{"formula": "tetragonal In3 Mn2 Ni1", "sg": "P4/mmm", "xc": "LDA", "remark": "another spin order may be lower", "total spin moment [μB per formula unit]": 5.42}
{"formula": "Bi2CoMnO6", "sg": "C2/c", "xc": "r2SCAN+U", "total spin moment [μB per formula unit]": 6.0}
{"formula": "monoclinic Cd1 Mg2 Te3", "sg": "Cc", "xc": "HSEsol", "total spin moment [μB per formula unit]": 0.00}
{"formula": "hexagonal B1 Fe3", "sg": "P6_322", "xc": "r2SCAN", "total spin moment [μB per formula unit]": 7.43}